formula  space group  system  functional  result
chalcopyrite AgAlSe₂(102)  -  top layer Se, then Ag₂Al₂Se₂  DFT-r2SCAN  filled surface states above valence top 0.37 eV; tensile surface stress averaged over directions 0.4 N/m
NaAlO₂(010)  Pna2₁  top layer O, then NaAl  DFT-r2SCAN  filled surface states above valence top 0.78 eV; empty surface states below conduction bottom 0.14 eV; tensile surface stress averaged over directions 0.1 N/m
C₆H₈CdN₁₀O₄(11-1)  C2/c  top layer H (out of NH), then H (out of CH), N (out of ON), Cd, O (out of ON), C (out of CH), CO, N (out of NH) and NH₂  r²SCAN+rVV10  filled surface states above valence top 0.39 eV; empty surface states below conduction bottom 0.40 eV; tensile surface stress averaged over directions -0.1 N/m
Ca₂InNbO₆(010)  P2₁/c  top layer O, then O and Ca  DFT-r2SCAN  filled surface states above valence top 0.94 eV; empty surface states below conduction bottom 0.10 eV; tensile surface stress averaged over directions 0.4 N/m
LaGaTeO6  P-31c  (10-12) surface, ending in 2 O over 2 O and GaTe  DFT-r2SCAN  filled surface states above valence top 0.83 eV; empty surface states below conduction bottom 0.69 eV; tensile surface stress averaged over directions 1.2 N/m
Rb2TiSi3O9  P63/m  (10-10) surface, ending in half a plane of O over O  DFT-r2SCAN  filled surface states above valence top 0.27 eV; empty surface states below conduction bottom 0.18 eV; tensile surface stress averaged over directions 1.2 N/m
K₂SrCr₂O₈(01-12)  R-3m  top layer O, then K  DFT-r2SCAN  filled surface states above valence top 0.57 eV; tensile surface stress averaged over directions 0.7 N/m
Sr2InTaO6  C2/m  (31-1) surface, ending in O over O and O  DFT-r2SCAN  filled surface states above valence top 0.86 eV; empty surface states below conduction bottom 0.68 eV; tensile surface stress averaged over directions 0.4 N/m
La₄Cu₃MoO₁₂(011)  P2₁/m  top layer O, then 2 O and La₂MoO  DFT-r2SCAN  filled surface states above valence top 0.33 eV; tensile surface stress averaged over directions 0.7 N/m
BaCoO₂(01-12)  P3₁21  top layer O, then O and Co  r²SCAN+U  filled surface states above valence top 0.34 eV; tensile surface stress averaged over directions 0.1 N/m
Cs2TlBr5  Pnma  (100) surface, ending in Cs over 3 Br  r²SCAN+rVV10  filled surface states above valence top 0.24 eV; tensile surface stress averaged over directions 0.0 N/m
BiV3O9  C2221  (010) surface, ending in 2 O over 2 V  DFT-r2SCAN  filled surface states above valence top 0.45 eV; tensile surface stress averaged over directions 0.2 N/m
MnC₆O₆N₂H₆S₂F₆(021)  P-1  top layer ON, then F  r²SCAN+U+rVV10  filled surface states above valence top 0.33 eV; empty surface states below conduction bottom 3.03 eV; tensile surface stress averaged over directions 0.1 N/m
BaPd2Se4  P21/m  (010) surface, ending in half a plane of PdSe2 over BaPdSe2  r²SCAN+rVV10  filled surface states above valence top 0.24 eV; tensile surface stress averaged over directions 0.0 N/m
ilmenite-type NiTiO₃(10-14)  -  top layer O, then 2 O  r²SCAN+U  filled surface states above valence top 0.17 eV; empty surface states below conduction bottom 0.17 eV; tensile surface stress averaged over directions 1.7 N/m